Simulation summary

[r²SCAN] Ti₂FeGa₂ (space group I4₁/amd): mean spins within spheres (Fe) = 0.74 μB
[r²SCAN] TiNbVAl (space group F-43m) (remark: may be wrong, to judge by measurements): mean spins within spheres (V) = 2.10 μB